| Formula | Space group | Case | Method | Result |
|---|---|---|---|---|
| SrZrxSn1−xO3 (x = 0.5) | Pnma | random solid solution | r²SCAN | mixing enthalpy -7.9 meV atom⁻¹; interaction parameter Ω -0.159 eV per shared site; density 5.88 g/cc; volume expansion relative to Vegard's rule 0.1 % |
| ordered BaMg1.5Cd0.5As2 | P-4m2 | - | HSE06+D3 | calculated Eg^dir 1.08 eV; calculated band gap with SOC 1.04 eV; density 5.19 g/cc; energy relative to the most stable decomposition products 19 meV atom⁻¹ |